Simulation summary

Calculations on AuCoAs2 in No. 164 with PBE yield a volume of the conventional unit cell (4 atoms) of 68.22 Å³.
Calculations on Ca2AgFeO3Se in No. 129 with r2SCAN yield a volume of the conventional unit cell of 240.8 Å³ and a number of formula units Z of 2.